Task: estimate the DFT-HSE06 result for MnSeO4·5H2O (space group P-1).
Answer: calculated bandgap 4.1 eV

Task: estimate the DFT-HSE06 result for TlAuUTe<sub>3</sub> (space group P2<sub>1</sub>/m).
Answer: calculated bandgap 0.4 eV

Task: estimate the DFT (LDA) result for Sr<sub>2</sub>PdAgP<sub>2</sub> (space group P-6m2).
Answer: calculated bandgap 0.0 eV

Q: What does DFT-HSE06 give for C<sub>12</sub>H<sub>8</sub>Ag<sub>3</sub>N<sub>3</sub>O<sub>7</sub> (space group P-1)?
A: The calculated bandgap is 3.2 eV.

Task: estimate the DFT-HSE06 result for KPbBiCl<sub>6</sub> (space group P-31c).
Answer: calculated bandgap 4.3 eV

Q: What does TASK give for PbCd<sub>2</sub>SeTe<sub>2</sub> (space group Cm) (+1.5% uniaxial strain along [010])?
A: The calculated bandgap is 2.3 eV.

Q: What does DFT-HSE06 give for SrCuPuS3 (space group Cmcm)?
A: The calculated bandgap is 1.3 eV.

Q: What does DFT-HSE06 give for YPSe2S2 (space group P-1)?
A: The calculated bandgap is 2.5 eV.

Task: estimate the DFT-r2SCAN result for Ti<sub>2</sub>PdIn (space group P2<sub>1</sub>/m).
Answer: calculated bandgap 0.0 eV

Task: estimate the DFT-HSE06 result for YAlO3 (space group Pnma).
Answer: calculated bandgap 7.5 eV

Q: What does r2SCAN+rVV10 give for C22H20Br2N4O6S2 (space group P-1)?
A: The calculated bandgap is 2.6 eV.

Task: estimate the DFT-HSE06 result for Sr<sub>2</sub>SbCl (space group R-3m).
Answer: calculated bandgap 1.6 eV